Simulation summary

Calculations on Ba$_2$O$_6$RhZn (Fm$\bar{3}$m, no. 225) (at 300 kelvin) with r2SCAN yield a median phonon MFP for thermal transport of 12 nm, a median group speed of heat-conducting phonon modes of 2.8 km s⁻¹ and a median lifetime of heat-carrying phonons of 4.7 ps.
With r2SCAN, we obtain for Sr2Au3Zn4Bi (P-4m2) a volume per atom of 22.5 A^3/atom.
With r2SCAN, we obtain for Ga$_8$In$_3$Sn$_3$ (Immm, no. 71) a density of states at the Fermi level with spin-orbit coupling of 0.41 per eV per atom.
With HSE06, we obtain for C$_{11}$H$_{15}$ClN$_2$O$_2$ (P2$_1$/m, no. 11) a calculated bandgap of 2.54 eV.